Simulation summary

Im-3m Na(110) on Pm-3m LaZn(111), fit 4
functional: r²SCAN+rVV10
ideal work of separation (W<sub>sep</sub>): 0.958 J/m²
d<sub>min</sub> (film–substrate): 2.90 Å
contact potential: -0.508 eV

Co3Cr4(PO4)6 (P-1)
functional: r²SCAN+U
effective mass of holes in the a direction: 2.6 m_0
hole effective mass at 31° from the normal to the ab plane: 42 m_0

SmCuS2 (P21/c)
functional: r2SCAN
remark: without LO-TO splitting
highest optical phonon frequency at Γ: 314 cm-1

orthorhombic Mg<sub>4</sub>La<sub>2</sub>AuAg (Amm2), Amm2 site ordering, fraction of unlike pairs = 44%
functional: PET-OMat-S (machine-learned potential)
Hill-averaged shear modulus G<sub>H</sub>: 21.45 GPa
Young's modulus (Voigt–Reuss–Hill average): 56.05 GPa
max. Γ phonon freq. (computed cell): 241.8 cm-1
ΔE relative to the Amm2 ordered structure (67% unlike pairs): -0.923 meV atom⁻¹
Voigt-Reuss-Hill Poisson ratio ν<sub>VRH</sub>: 0.307
polycrystalline longitudinal elastic wave velocity v<sub>l</sub>: 3.698 km/s

rhombohedral BiScS<sub>3</sub> (R3c)
functional: r2SCAN
in-plane (ab) electron effective mass: 1.8 m_0
electron effective mass along the c axis: 0.54 m_0

triclinic Ti<sub>6</sub>Ni<sub>5</sub>Ga (P-1)
functional: r2SCAN
average Bader volume per Ti atom: 10.5 Å^3
average Bader volume per Ni atom: 16.8 Å^3
average Bader volume per Ga atom: 18.2 Å^3

KZn4(BO3)3 (P2/c), r2SCAN-optimized structure
functional: DD-r²SCANH with spin-orbit coupling
calculated band gap E<sub>g</sub>: 6.87 eV

Ag2In2Te3Se (C2)
functional: Boltzmann equation in r²SCAN+rVV10
off-diagonal fraction κ<sub>OD</sub>/κ<sub>L</sub> at 300 K (BTE, r2SCAN): 8.41 %
κ<sub>ph</sub> anisotropy ratio (max/min, 300 K, r2SCAN-BTE): 1.09
worst-direction phonon thermal conductivity k<sub>ph</sub> at 300 K (Boltzmann transport, r2SCAN): 1.07 W/m-K
mean phonon Γ/ω at 300 K (r2SCAN BTE): 6.15 %
average lattice thermal conductivity at 300 K from the Boltzmann transport equation with r2SCAN: 1.11 W/m-K

Zr<sub>2</sub>InN (0001) [P6<sub>3</sub>/mmc]/PtS<sub>2</sub> (0001) [P-3m1] junction
functional: r²SCAN+rVV10
remark: this method failed a lab check: work of separation
ideal work of separation (W<sub>sep</sub>): 3.35 J/m²

trigonal Fr<sub>2</sub>RbAt<sub>3</sub> (P-3m1)
functional: r²SCAN+rVV10 shifted to the HSE06 gap
ordinary index n<sub>o</sub> at 589 nm (E ⊥ c): 1.84
refractive index n<sub>c</sub> at 589 nm: 1.85

CrGeSe3 (R-3)
functional: r²SCAN+rVV10
total magnetic moment per atom: 0.60 Bohr magnetons per atom

rhombohedral AlSiS (R-3m), pressurized to 4 GPa
functional: rev-vdW-DF2
V/N: 20.0 Å³ per atom

EuGa3(BO3)4 (C2)
functional: r2SCAN
valence-band effective DOS at 300 K: 7e+19 cm⁻³
splitting between the top valence band and the next same-spin band: 0.20 eV
absolute energy difference between the majority- and minority-spin VBMs: 0.13 eV

monoclinic Cd<sub>6</sub>ZnSb<sub>2</sub>Te<sub>4</sub>(016) surface (P2<sub>1</sub>/c)
functional: the study of adsorption in HSE06+D4 (starting from r²SCAN+rVV10's structures)
HSE06+D4 adsorption energy of oxygen: 1.28 eV
HSE06+D4 adsorption energy of sulfur: -0.38 eV
HSE06-D4 adsorption energy of O relative to that of S: 1.66 eV

rhombohedral CuAsO<sub>3</sub> (R-3), p-type carriers
functional: r²SCAN with spin–orbit coupling
remark: The undoped crystal's own electrons and holes change the coefficient by 10 μV/K or more up to 10²¹ per cm³ at 300 K, up to 10²¹ at 600 K and up to 10²¹ at 900 K, and the second set's often at heavier doping and lower temperature too. Those values, of which some even have their sign reversed, hang on the overlap, and on giving electrons and holes the same relaxation time. r2SCAN can close a real gap. HSE06 gives these bands a gap of 0.80 eV; The holes are so heavy that they may hop rather than move in bands, which the calculation assumes
S (600 K, doping 1e+18 cm⁻³): -60 μV/K
S (600 K, doping 1e+19 cm⁻³): -60 μV/K
S (600 K, doping 1e+20 cm⁻³): -60 μV/K
S (600 K, doping 1e+21 cm⁻³): -46 μV/K

ilmenite-type CaSnO<sub>3</sub>, T = 600 K
functional: r2SCAN
lattice thermal conductivity κ<sub>L</sub>: 5.9 W/m-K
lattice thermal conductivity without isotope scattering: 5.9 W/m-K
phonon thermal conductivity for a grain size of 100 nm: 4.1 W/m-K
thermal diffusivity α (lattice only): 2.0 mm²/s
volumetric specific heat at constant volume: 2.89 MJ/(m³ K)
anharmonic phonon line width in % of frequency (heat-capacity-weighted average): 3.3